Computed values

CuAl₃As₂Te₂ (P-4m2, No. 115)
functional: PBEsol
remark: doubtful
static dielectric constant: 11.9

Mg2Rh5AlSi2 (P4/mbm)
functional: r2SCAN
permittivity at 633 nm (ε1): -1.4
permittivity at 633 nm (ε2): 15